BaPd3F9 (C2221) was studied in r²SCAN, where its distance to the next valence band of its spin equals 0.00 eV.